Simulation summary

r2SCANh run on GeMg3Se16Zn12 (#119) finished: unit cell volume (64 atoms) = 1530 Å³
r2SCAN meta-GGA run on Pt2Cu (Pnma) finished: unit cell volume (Z = 4) = 170.5 Å³, volume per atom = 14.21 Å³